DFT results

We ran r²SCAN on the neutral Ta vacancy (V_Ta) in tetragonal TiTaMo2 (space group P4/mmm) (32-atom cell) and found that its electronic density of states near the Fermi level (within about 0.4 eV) is 0.987 states/eV per atom.
We ran r²SCAN with HSE06 band edges on a H interstitial (H_i) in monoclinic Ti(SeO3)2 (space group P2_1/c) and found that its charge-state transition level (+/0) referenced to the VBM is 3.37 eV and its charge-state transition level (+/0) under the CBM is 0.65 eV.